DFT results

compound	space group	method	result
InAlS3	P63/mmc	PET-MAD-S 1.6 (machine-learned potential)	volume of the conventional unit cell 206.6 Å³; number of atoms in the cell 10
Y2HfIr4Ga3	P-4m2	r2SCAN meta-GGA	unit cell volume (Z = 1) 187.2 Å³